Calculated properties

## TlPuO₆Se (P1, no. 1)
r2SCAN+U results
per-atom electron population of the occupied Tl(6s) states: 1.8
normalized first moment of the occupied Tl 6s projected density of states about the VBM: -2.15 eV
per-atom electron population of the occupied Tl(6p) states: 0.4
normalized first moment of the occupied Tl 6p projected density of states about the VBM: -2.59 eV
per-atom electron population of the occupied Pu(6d) states: 1.6
normalized first moment of the occupied Pu 6d projected density of states about the VBM: -3.74 eV

## SrMnPF (P4/nmm)
DFT-r2SCAN results
Bader partial charge averaged over Sr sites: 1.61 e
Bader partial charge averaged over Mn sites: 0.81 e
Bader partial charge averaged over P sites: -1.56 e
Bader partial charge averaged over F sites: -0.87 e

## La2CoAg (P21/m)
DFT-r2SCAN results
stiffness matrix element C11: 64.1 GPa
stiffness matrix element C12: 36.4 GPa
stiffness matrix element C13: 32.3 GPa
stiffness matrix element C22: 57.1 GPa
stiffness matrix element C23: 34.3 GPa
stiffness matrix element C33: 63.8 GPa

## ZnPt₄MgSc₂ (R3̄m, no. 166)
DFT-r2SCAN results
calculated E_g^SOC: 0.00 eV

## Zr₃Hf₃ScN₈ (R3̄m, no. 166)
DFT-r2SCAN results
ħω_p: 5.32 eV
rms Fermi velocity ⟨v_F²⟩^(1/2): 9.46 ×10⁵ m/s
ρ·λ: 17.0 ×10⁻¹⁶ Ω m²
lowest plasma frequency ω_p: 5.28 eV
largest intraband plasma frequency: 5.35 eV
ρλ product along the best axis: 16.9 ×10⁻¹⁶ Ω m²

## rock salt BaS, F atom occupying a S lattice site
DFT-HSE06 results
(+1/0) donor level above the valence band: 3.08 eV
(+1/0) donor level below the conduction band: 0.04 eV

## BiMg₂O₆H₃ (Cm, no. 8)
r2SCAN+rVV10 results
E_form: -1.71 eV per atom

## ordered In₀.₇₅Ga₀.₂₅Sb (I4̄2m, no. 121)
DFT-PBEsol results
lowest zone-center optical phonon frequency (negative if imaginary): 38.87 1/cm

## scheelite-type CrErO₄
r2SCAN+U results
E_form: -2.81 eV per atom

## Mg8Sn3Ge (Pm-3m)
DFT-r2SCAN results
modulus of elasticity in shear: 39.0 GPa
Young's modulus of elasticity: 92.0 GPa
Poisson's ratio: 0.18
ρ_calc: 3.49 g/cc
bulk modulus under hydrostatic loading: 48.1 GPa
A^U: 0.02

## AuPd₃Ba₂Ge₄ (P4̄m2, no. 115)
DFT-r2SCAN results
width of the hyperbolic frequency range: 0.00 eV
average interband ε₂ between 800 and 2500 nm: 35

## SrCoN (P42/mmc)
r2SCAN with spin–orbit coupling results
orbital moment per Co atom (M ∥ c): 0.072 Bohr magnetons
cobalt orbital moment m_orb for S ∥ a: 0.045 Bohr magnetons

## rutile SnO2 (P42/mnm), Ga on Sn's site next to Ta on Sn's site
DFT-HSE06 results
binding energy E_b (Ga(Sn)× + Ta(Sn)• -> (Ga(Sn)-Ta(Sn))•, > 0 is attractive): 0.20 eV
binding energy E_b (Ga(Sn)′ + Ta(Sn)• -> (Ga(Sn)-Ta(Sn))×, > 0 is attractive): 0.55 eV

## SrReON2 (P1)
DFT-r2SCAN results
DOS(E_F) (with SOC): 0.17 per eV per atom

## TcNaCsBr₆ (P3̄1c, no. 163)
r2SCAN+rVV10 results
separation of the two highest valence bands in the VBM spin channel: 0.00 eV

## CdAl4P4Se (R3m), electrons
HSE06 with spin–orbit coupling results
300 K Seebeck coefficient when doped to 1e+18 carriers per cubic centimeter: -471 μV/K
300 K Seebeck coefficient when doped to 1e+19 carriers per cubic centimeter: -277 μV/K
300 K Seebeck coefficient when doped to 1e+20 carriers per cubic centimeter: -110 μV/K
300 K Seebeck coefficient when doped to 1e+21 carriers per cubic centimeter: -22 μV/K